Computed values

Crystal & Space group & Case & Method & Result \\
\hline
Mg14CdZnO16 & P4/mmm & at 600 K & DFT-r2SCAN & lattice thermal conductivity 7.8 W/(m K); isotopically pure lattice thermal conductivity 7.9 W/(m K); lattice thermal conductivity in 100 nm grains 5.0 W/(m K); lattice thermal diffusivity 2.0 mm²/s; isochoric heat capacity 4.00 MJ/(m³ K); heat capacity weighted anharmonic linewidth percent of frequency 3.3 \\
caesium zirconium phosphate (CsZr$_{2}$(PO$_{4}$)$_{3}$) & R$\bar{3}$c & at 600 K & DFT-r2SCAN & lattice thermal conductivity (a) 1.2 W/(m K); lattice thermal conductivity (b) 1.2 W/(m K); lattice thermal conductivity (c) 1.4 W/(m K) \\
In(SeO3)Cl & Pbca & at 600 K & r2SCAN+rVV10 & lattice thermal conductivity 1.6 W/(m K); isotopically pure lattice thermal conductivity 1.6 W/(m K); lattice thermal conductivity in 100 nm grains 1.3 W/(m K); lattice thermal diffusivity 0.68 mm²/s; isochoric heat capacity 2.32 MJ/(m³ K); heat capacity weighted anharmonic linewidth percent of frequency 6.6 \\
half-Heusler RhScTe & - & at 600 K & DFT-r2SCAN & lattice thermal conductivity 6.2 W/(m K); isotopically pure lattice thermal conductivity 6.3 W/(m K); lattice thermal conductivity in 100 nm grains 4.3 W/(m K); lattice thermal diffusivity 3.1 mm²/s; isochoric heat capacity 1.98 MJ/(m³ K); heat capacity weighted anharmonic linewidth percent of frequency 1.2 \\
MgNb2O6 & P21/c & at 600 K & DFT-r2SCAN & lattice thermal conductivity 2.7 W/(m K); isotopically pure lattice thermal conductivity 2.7 W/(m K); lattice thermal conductivity in 100 nm grains 2.4 W/(m K); lattice thermal diffusivity 0.86 mm²/s; isochoric heat capacity 3.17 MJ/(m³ K); heat capacity weighted anharmonic linewidth percent of frequency 5.8 \\
In$_{2}$Nd$_{2}$BaO$_{7}$ & P4$_{2}$/mnm & at 300 K & DFT-r2SCAN & lattice thermal conductivity (a) 3.0 W/(m K); lattice thermal conductivity (b) 3.0 W/(m K); lattice thermal conductivity (c) 2.7 W/(m K) \\
Mg6SnO8 & Fm-3m & at 600 K & DFT-r2SCAN & lattice thermal conductivity 5.4 W/(m K); isotopically pure lattice thermal conductivity 5.5 W/(m K); lattice thermal conductivity in 100 nm grains 4.3 W/(m K); lattice thermal diffusivity 1.5 mm²/s; isochoric heat capacity 3.70 MJ/(m³ K); heat capacity weighted anharmonic linewidth percent of frequency 4.0 \\
huebnerite manganese(II) tungstate & - & at 600 K & r2SCAN+U & lattice thermal conductivity 2.9 W/(m K); isotopically pure lattice thermal conductivity 2.9 W/(m K); lattice thermal conductivity in 100 nm grains 2.5 W/(m K); lattice thermal diffusivity 0.89 mm²/s; isochoric heat capacity 3.28 MJ/(m³ K); heat capacity weighted anharmonic linewidth percent of frequency 4.2 \\
In2Se5 & I4/m & at 600 K & r2SCAN+rVV10 & lattice thermal conductivity (a) 1.1 W/(m K); lattice thermal conductivity (b) 1.1 W/(m K); lattice thermal conductivity (c) 1.4 W/(m K) \\
GaInMgTe$_{4}$ & I$\bar{4}$ & at 600 K & r2SCAN+rVV10 & lattice thermal conductivity 1.6 W/(m K); isotopically pure lattice thermal conductivity 1.6 W/(m K); lattice thermal conductivity in 100 nm grains 1.1 W/(m K); lattice thermal diffusivity 1.3 mm²/s; isochoric heat capacity 1.23 MJ/(m³ K); heat capacity weighted anharmonic linewidth percent of frequency 2.7 \\
RhSbS$_{3}$ & Pnma & at 300 K & DFT-r2SCAN & lattice thermal conductivity (a) 2.3 W/(m K); lattice thermal conductivity (b) 11 W/(m K); lattice thermal conductivity (c) 2.0 W/(m K) \\
AlZnLa$_{3}$S$_{7}$ & P6$_{3}$ & at 300 K & DFT-r2SCAN & lattice thermal conductivity 1.8 W/(m K); isotopically pure lattice thermal conductivity 1.8 W/(m K); lattice thermal conductivity in 100 nm grains 1.3 W/(m K); lattice thermal diffusivity 1.1 mm²/s; isochoric heat capacity 1.61 MJ/(m³ K); heat capacity weighted anharmonic linewidth percent of frequency 1.8 \\